## rock-salt BaO [Fm-3m]
r2SCAN+rVV10 results
static relative permittivity: 51.1
experiment: static permittivity 34 (rocksalt)

## BaFe3(PO4)3 [Imma]
r2SCAN+U and HSE06 results
static relative permittivity: 9.6

## AgCd2InS4 [I-42m]
r2SCAN and r2SCAN+rVV10 results
static relative permittivity: 9.2

## wurtzite zinc sulfide [P63mc, #186], +2.25% [0001]/[1-100] shear strain
PBEsol results
static relative permittivity: 8.8
experiment: unstrained ZnS (phase not stated): static permittivity 8.37 (single crystal)

## Al5C3N [P63mc], -1% biaxial strain in the (0001) plane
r²SCAN results
static relative permittivity: 13.5

## NaIBr6 [R-3, #148]
r²SCAN results
static relative permittivity: 9.5

## copper(III) oxide (Cu2O3) [Fdd2, #43]
r²SCAN results
static relative permittivity: 16.2

## double perovskite strontium yttrium tantalate
r²SCAN results
static relative permittivity: 26.4
experiment: Sr(Y0.5Ta0.5)O3 (alloy, perovskite): static permittivity 28 (ceramic, microwave frequency)

## MgZnCdHgSe4 [I-4, #82]
PBEsol results
remark: doubtful
static relative permittivity: 12.2

## CsIO3 [Pmn21]
r²SCAN results
static relative permittivity: 6.5

## LuO2 [C2/m, #12]
PBEsol results
static relative permittivity: 11.0

## Li2TlAlSe4 [I-4, #82], biaxially strained by -2% in the (001) plane
r²SCAN results
static relative permittivity: 9.8

## Li2MgSnSe4 [I-4]
r²SCAN results
static relative permittivity: 7.3

## chalcopyrite silver aluminum selenide [I-42d, #122], uniaxial strain ∥ [100]: -2%
r²SCAN results
static relative permittivity: 8.4

## Cd2Zn2TeSe3 [C2]
r2SCAN and r2SCAN+rVV10 results
static relative permittivity: 10.1

## Rb2MgI3Cl [Immm, #71]
PBEsol results
static relative permittivity: 10.7